First-principles data

r2SCAN meta-GGA run on intermetallic CaRhSn2 (#63) finished: conventional cell volume = 355.5 Å³, number of formula units Z = 4
SevenNet-l3i5 (machine-learned potential) run on lead zirconium oxide Pb2Zr3O8 (#12) finished: conventional cell volume (26 atoms) = 428.5 Å³
WC run on zinc blende lead sulphide finished: conventional cell volume = 279.3 Å³, number of atoms in the cell = 8, volume per atom = 34.92 Å³
rVV10 run on cubic indium mononitride finished: conventional cell volume (Z = 4) = 131.1 Å³, volume per atom = 16.39 Å³
DFT (PBEsol) run on GeSiZr (#22) finished: conventional cell volume = 405.0 Å³, number of atoms in the cell = 24
r2SCAN meta-GGA run on cobalt gallium boride Co3Ga2B2 (#65) finished: conventional cell volume (14 atoms) = 137.2 Å³
SevenNet-0 (machine-learned potential) run on cubic gallium mononitride finished: conventional cell volume (8 atoms) = 93.93 Å³
r2SCAN+D3 run on B3Ba6BiS12 (#14) finished: conventional cell volume = 2236 Å³, number of formula units Z = 4, volume per atom = 25.41 Å³